Simulation summary

[DFT-r2SCAN] Sc2ZrRu3 [P4/mmm], 99Ru Mössbauer spectrum: mean isomer shift δ with respect to metallic ruthenium = -0.10 mm/s
[DFT-r2SCAN] orthorhombic Ru2Ir [Cmcm], 99Ru Mössbauer spectroscopy: mean isomer shift δ with respect to metallic ruthenium = -0.08 mm/s